Calculated properties

## La2YGa4 in Immm, No. 71
r2SCAN results
incompressibility: 57 GPa